DFT results

InLa2Ni2 (space group P4/mbm) was studied in r2SCAN, where its magnitude of the Ni quadrupole coupling constant equals 23.8 MHz, its highest-frequency Ni NQR line equals 11.9 MHz, its electric field gradient Vzz at In equals 5.77 ×10²¹ V/m², its asymmetry parameter η of the In EFG tensor equals 0.01, its magnitude of the In quadrupole coupling constant equals 108 MHz and its highest-frequency In NQR line equals 18.0 MHz.
Within r2SCAN, MnS4Zr2 (space group C2/m) is found to have a density of states at the Fermi level of 0.29 per eV per atom.
A pair made of a N vacancy and Ca substituting for Ga in gallium nitride (GaN) was studied in HSE06 (remark: shallow levels aren't counted), where its most positive stable charge state equals 2 e and its lowest stable charge state q_min equals 0 e.
Within r2SCAN, the (100) facet of GeNiTm (space group Pnma) (top layer Tm, then NiGe) is found to have an E_surf of 1.71 J/m².
CaPt2Si2 (space group P4/nmm) was studied in r2SCAN (remark: elastically unstable), where its mass per unit volume equals 9.30 g cm⁻³.
BaNi2Sn2 (space group P4/nmm) was studied in r2SCAN, where its electric field gradient Vzz at Ba equals 1.13 ×10²¹ V/m², its asymmetry parameter η of the Ba EFG tensor equals 0.00, its magnitude of the Ba quadrupole coupling constant equals 6.42 MHz and its highest-frequency Ba NQR line equals 3.21 MHz.
Within LDA, CaZrTi2O7 (space group C2) (remark: doubtful: it includes the strain energy of another functional's geometry) is found to have an E_f of -3.50 eV atom⁻¹. As measured, CaZrTi2O7 (zirconolite, C2/c) has a formation enthalpy of -3713.8 kJ/mol, or -3.4992 eV/atom (298.15 K, oxide melt solution calorimetry).
N substituting for S in Cu2RbS4V (space group Ama2) (site 4b at 0.25 0.3 0.51) was studied in DD-RSH-CAM, where its (+/0) defect level above the top of the valence band equals 0.72 eV, its (+/0) defect level below the bottom of the conduction band equals 2.35 eV, its (0/-) defect level above the top of the valence band equals 1.35 eV and its (0/-) defect level below the bottom of the conduction band equals 1.71 eV.
Au4CuPd (space group C2/m) was studied in r2SCAN, where its cell volume per atom equals 16.3 Å³/atom.
The (114) facet of As3Sc4 (space group I4/mmm) was studied in r²SCAN+rVV10, where its E_surf equals 1.19 J/m².
O4Se4TiY4 (space group C2/m) was studied in r²SCAN shifted to the HSE06 gap, where its calculated energy difference ΔE (absorption onset minus band gap) equals 0.12 eV, its E_onset (direct absorption, α = 10/μm) equals 1.54 eV and its ideal solar cell efficiency for a 0.5 μm thick absorber with direct absorption only equals 29.2 %.
Ba3ZnTa2O9 (space group P-3m1) was studied in r2SCAN, where its cell volume per atom equals 13.7 Å³/atom.
Within r²SCAN+D3(BJ), a 2D sheet of Hf2S8SnZr (space group C2/m) (2 layers) is found to have a cleaving energy of 0.33 J/m².
La5AgAl4 (space group P4/mmm) was studied in r2SCAN, where its dNN(La–Al) equals 3.27 Å and its dNN(La–Ag) equals 3.35 Å.
Within G₀W₀@r²SCAN, PbS2Sn (space group Pmc21) (start: r²SCAN) is found to have a smallest direct quasiparticle gap from G0W0 on top of r2SCAN of 1.75 eV and an offset of the smallest direct gap above the band gap in G0W0 starting from r2SCAN of 0.38 eV.
Within r²SCAN with HSE06 band edges, YGa2 in contact with ZnO(000-1) (remark: this method failed its lab check) is found to have a Schottky barrier Φn of -0.02 eV and a Schottky barrier Φp of 2.52 eV.
Within r2SCAN, CaCoN (space group P4/mmm) is found to have a C11 of 154 GPa, a C12 of 56.3 GPa, a C13 of 26.0 GPa, a C33 of 500 GPa, a C44 of 32.4 GPa and a C66 of 70.0 GPa.
Within r2SCAN, silver dissolved at low concentration in TiSi2-type titanium digermanide (remark: it replaces Ge; with a chemical potential of 0.0 eV for the replaced atom) is found to have a solution enthalpy referenced to the pure solute element of 1.31 eV.
Within r²SCAN with HSE06 band edges, Ga vacancy in ZnGaAlO4 (space group Imma) is found to have a free-to-bound emission linewidth at room temperature (electron capture in charge state -2) of 0.70 eV.
Ac2Zn6Si3 (space group P-62m) was studied in r2SCAN, where its ρ × λ (worst axis) equals 139 ×10⁻¹⁶ Ω m².
V_La migration in Ag2GaLa3 (space group P4/mmm) (path: the easiest) was studied in r²SCAN on a learned potential's paths, where its diffusion energy barrier equals 0.06 eV.
Within r²SCAN+rVV10, Ba(OH)2·H2O (space group Pmc21) is found to have an electron m* (∥ c) of 0.46 m0, an electron effective mass along [010] of 0.53 m0 and a me*[100] of 0.59 m0.
Cs3NaW2O8 (space group P-3m1) was studied in LC-ωPBE, where its calculated E_gap equals 11.96 eV.
Within AFQMC on cohesion (against r²SCAN), AlNaO8Se2 (space group C2/m) is found to have an AFQMC correction to the cohesive energy of 0.00 eV atom⁻¹.